h-GdFeO3 by r²SCAN+U => maximum longitudinal piezoelectric strain coefficient 0.9 pC/N, maximum longitudinal piezoelectric constant e33 0.14 C m⁻², largest transverse piezoelectric stress coefficient e31,f of a film clamped in plane 0.09 C m⁻², piezoelectric d coefficient for hydrostatic loading 0.0 pC/N, minimum principal strain per unit electric field along the polar axis -0.6 pC/N, max. piezoelectric shear coefficient d_shear 1.0 pC/N